We ran r2SCAN+U on Mn2OBr2 [I4/mmm] and found that its unit-cell volume (Z = 2) is 226.0 Å³ and its volume per atom is 22.60 Å³.

We ran r2SCAN on C1 Ge3 Sn2 [Cm] and found that its volume of the conventional unit cell is 264.8 Å³ and its number of atoms in the cell is 12.

When tetragonal tungsten trioxide [P4/nmm] is calculated with MACE-MPA-0 (machine-learned potential), the cell volume V (Z = 2) is 115.7 Å³.

We ran r2SCAN on S2 Se1 Sn4 Te1 [Pmmm] and found that its unit-cell volume is 218.4 Å³ and its number of formula units Z is 1.

When Ca1 Pd1 Sn1 [Pnma] is calculated with r2SCAN, the volume of the conventional unit cell (12 atoms) is 271.8 Å³.

We ran r2SCAN+rVV10 on RhSeBr [P21/m] and found that its unit cell volume (Z = 2) is 135.0 Å³.

We ran PBEsol on Nb5 Pt1 [C2/m] and found that its unit cell volume is 205.0 Å³ and its number of formula units Z is 2.

When Hf4C2GeZn [P-6m2] is calculated with optB88-vdW, the unit-cell volume (8 atoms) is 130.1 Å³ and the volume per atom is 16.26 Å³.

We ran MACE-MPA-0 (machine-learned potential) on Ba1 Ca1 Nb2 O6 [Fm-3m] and found that its unit cell volume is 549.2 Å³ and its number of formula units Z is 4.

We ran PET-OMAD-S (machine-learned potential) on Cd2 Sn1 Te3 [I4/mmm] and found that its unit cell volume is 337.7 Å³ and its number of formula units Z is 2.

When C8H5F3N2O [P-1] is calculated with r2SCAN+rVV10, the unit-cell volume (38 atoms) is 373.9 Å³.

We ran LDA on In1 O3 Ti1 [R3c] and found that its cell volume V (hexagonal axes, 30 atoms) is 330.3 Å³.

We ran r2SCAN on TcO(SeO3)·H2O [P21] and found that its volume of the conventional unit cell is 207.9 Å³, its number of formula units Z is 2 and its volume per atom is 11.55 Å³.

When Ca1 Ga2 Sb1 [P4/mmm] is calculated with rev-vdW-DF2, the cell volume (Z = 1) is 92.10 Å³.

We ran r2SCAN+U on Fe1 Ni31 O32 [Pm-3m] and found that its volume of the unit cell (Z = 1) is 587.5 Å³ and its volume per atom is 9.180 Å³.

When MnP-type PtGe [Pnma] is calculated with HSEsol, the cell volume V is 127.0 Å³, the number of atoms in the cell is 8 and the volume per atom is 15.87 Å³.